Zr2Hf6Ti (Amm2) by r2SCAN -> unit cell volume (Z = 2) 390.0 Å³
PbSr2Na2O5 (Cm) by r2SCAN -> unit cell volume (20 atoms) 297.4 Å³
Bi5MgPr3 (P6_3/mcm) by r2SCAN -> unit cell volume 542.9 Å³, number of atoms in the cell 18
Al3CuNiRu (Amm2) by MACE-MPA-0 (machine-learned potential) -> unit cell volume 159.7 Å³, number of formula units Z 2, volume per atom 13.31 Å³
IrSbTe (P213) by MACE-MPA-0+D3(BJ) (machine-learned potential) -> unit cell volume (12 atoms) 263.1 Å³
InRh3H (Pm-3m) by r2SCAN -> unit cell volume 62.50 Å³, number of atoms in the cell 5
hexagonal CdTe by PET-MAD-S 1.6+D3(BJ) (machine-learned potential) -> unit cell volume 138.2 Å³, number of atoms in the cell 4
SrCrTiO6 (P-1) by r2SCAN -> unit cell volume 953.3 Å³, number of atoms in the cell 72